## MgSc<sub>3</sub>N (space group Pm-3m, cubic)
r2SCAN results
net magnetic moment: 0.00 μB/formula unit

## V<sub>4</sub>Y<sub>3</sub>GdO<sub>16</sub> (space group C222, orthorhombic)
r2SCAN+U results
remark: the magnetic order is undecided
net magnetic moment: 7.00 μB/formula unit

## VFeCoGa (space group F-43m)
v2-sregTM results
remark: other calculations of this phase find no net moment
net magnetic moment: 1.00 μB/formula unit

## Mn<sub>2</sub>BaO<sub>4</sub> (space group P2<sub>1</sub>/m, monoclinic)
r2SCAN results
net magnetic moment: 0.00 μB/formula unit

## SnMnAu<sub>2</sub>S<sub>4</sub> (space group I-42m, tetragonal)
PBE results
remark: another spin order may be lower
net magnetic moment: 4.65 μB/formula unit

## PbTm3C (space group Pm-3m, no. 221)
r2SCAN results
remark: 4f moments left out
net magnetic moment: 0.00 μB/formula unit

## MnCa<sub>4</sub>O<sub>5</sub> (space group Immm, orthorhombic)
r2SCAN+U results
net magnetic moment: 0.00 μB/formula unit

## PuK<sub>5</sub>O<sub>6</sub> (space group C2/m, monoclinic)
r2SCAN results
net magnetic moment: 1.00 μB/formula unit